Computed values

Pd2Ni2Zn3 in R-3m, (110) surface, 10.5 Å film by GGA-PBEsol → γ$_{surf}$ 1.71 J m⁻²
NaBe2AsH2 in P21/m by r2SCAN shifted to the HSE06 gap → refractive index at 589 nm in a direction 19° from the a axis 2.21, refractive index for 589 nm light polarised parallel to the b-axis 2.36, refractive index (589 nm, 43° from c) 2.41